Simulation summary

| compound | symmetry | functional | result |
|---|---|---|---|
| triclinic copper gold fluoride (CuAu₂F₈) | P-1, No. 2 | r2SCAN+rVV10 | unit-cell volume 145.2 Å³; number of formula units Z 1 |
| MnRhS4 | P21/c | DFT (r2SCAN) | conventional cell volume (12 atoms) 170.5 Å³ |
| orthorhombic Rb₃Ti₃O(PO₄)₃(P₂O₇) | Pca2₁, No. 29 | DFT-PBE | unit cell volume (124 atoms) 1787 Å³ |
| monoclinic cadmium mercury zinc selenide (Cd₂HgZnSe₄) | Cm, No. 8 | PET-OMat-S (machine-learned potential) | volume of the conventional unit cell 861.9 Å³; number of formula units Z 4; volume per atom 26.93 Å³ |
| Rb2LiTiF6 | Fm-3m | r2SCAN+U | unit-cell volume (Z = 4) 562.0 Å³; volume per atom 14.05 Å³ |
| Sr2SnTe3 | Immm | PET-OMAD-S (machine-learned potential) | volume of the conventional unit cell (12 atoms) 414.9 Å³ |
| rhombohedral Sn₃Si₄C₂Ge₅ | R3m, No. 160 | DFT (r2SCAN) | cell volume (hexagonal axes, 42 atoms) 875.7 Å³ |
| orthorhombic Y-Co-Bi compound Y₅CoBi₂ | Pnma, No. 62 | r2SCAN+rVV10 | cell volume V 873.9 Å³; number of atoms in the cell 32; volume per atom 27.31 Å³ |
| orthorhombic V-Ag compound V₅Ag | Cmmm, No. 65 | vdW-DF | conventional cell volume (Z = 2) 176.8 Å³; volume per atom 14.74 Å³ |
| stannite Cu₂ZnGeSe₄ | I-42m, No. 121 | PBEsol0 | cell volume V 340.1 Å³; number of atoms in the cell 16 |
| CaCu4Bi2 | R-3m | DFT (r2SCAN) | unit cell volume (hexagonal axes, Z = 3) 409.6 Å³ |
| Hg2SnGeAs4 | Fmm2 | DFT (r2SCAN) | unit cell volume 865.2 Å³; number of formula units Z 4 |